Simulation summary

Pr4Mn8GeSi3C4 in Pm / r²SCAN / unit-cell volume (20 atoms): 313.6 Å³ / volume per atom: 15.68 Å³
Cr6GeSe in Pm-3 / GGA-PBE / unit-cell volume: 96.24 Å³ / number of formula units Z: 1
SrCa2AlN3 in P21/c / r²SCAN / unit-cell volume (28 atoms): 429.5 Å³
rock-salt ZnS in Fm-3m / optB88-vdW / unit-cell volume: 134.3 Å³ / number of formula units Z: 4
Au3Cu5 in Cmmm / EAM (force field) / unit-cell volume: 216.3 Å³ / number of formula units Z: 2
TiCoNiZn in F-43m / r²SCAN / unit-cell volume (16 atoms): 196.8 Å³
Nb4Co3 in P6/mmm / r²SCAN / unit-cell volume: 100.9 Å³ / number of atoms in the cell: 7 / volume per atom: 14.41 Å³
NaLaSSe in R3m / HSE / unit-cell volume (hexagonal axes): 323.9 Å³ / number of atoms in the cell: 12 / volume per atom: 26.99 Å³
Na3AlP2 in Ibam / r²SCAN / unit-cell volume (24 atoms): 532.8 Å³ / volume per atom: 22.20 Å³
Y2SnTiO6 in R32 / PW91 / unit-cell volume (hexagonal axes): 449.9 Å³ / number of atoms in the cell: 30
Al5PAs4 in I-4 / GFN1-xTB (tight binding) / unit-cell volume: 431.5 Å³ / number of atoms in the cell: 20
Cs4Au2AsSb in Amm2 / GGA-PBEsol / unit-cell volume: 605.0 Å³ / number of formula units Z: 2
MoV2TaC4 in Pmm2 / r²SCAN / unit-cell volume: 79.14 Å³ / number of atoms in the cell: 8
NaTl3Se4 in P2/c / r2SCAN+rVV10 / unit-cell volume (16 atoms): 411.2 Å³
ScTaO4 in C2/c / GGA-PBE / unit-cell volume (Z = 4): 271.5 Å³
tetragonal GeO2 / GGA-PBEsol / unit-cell volume (6 atoms): 56.55 Å³
MgCoP in Pnma / r²SCAN / unit-cell volume: 155.8 Å³ / number of atoms in the cell: 12
RbPdF6 in R-3m / r²SCAN / unit-cell volume (hexagonal axes): 374.8 Å³ / number of atoms in the cell: 24 / volume per atom: 15.62 Å³
Ca2Ag in I4/mcm / HSE / unit-cell volume (Z = 4): 386.2 Å³
Li3CrF6 in Fm-3m / r2SCAN+U / unit-cell volume: 439.2 Å³ / number of formula units Z: 4 / volume per atom: 10.98 Å³
Mg3Ga2S6 in R3 / r²SCAN / unit-cell volume (hexagonal axes): 760.3 Å³ / number of formula units Z: 3
ScAlN2 in P4/mmm / PET-MAD-S 1.6 (machine-learned potential) / unit-cell volume: 39.81 Å³ / number of atoms in the cell: 4 / volume per atom: 9.953 Å³
Sr2NiReO6 in Fm-3m / GGA-PBEsol / unit-cell volume: 478.9 Å³ / number of formula units Z: 4
LaNi2O3(NO2) in P-1 / r2SCAN+U / unit-cell volume (18 atoms): 236.9 Å³